First-principles data

According to DFT (r2SCAN), beta-UO6S has an average Bader volume of U of 14.6 Å^3, an average Bader volume of S of 3.4 Å^3 and an average Bader volume of O of 16.5 Å^3.

At the r2SCAN+rVV10 level, C2H6BaN4O5 in P2_1/c, monoclinic shows an average Bader volume of Ba of 24.0 Å^3, an average Bader volume of C of 5.7 Å^3, an average Bader volume of O of 17.0 Å^3, an average Bader volume of N of 13.3 Å^3 and an average Bader volume of H of 1.9 Å^3.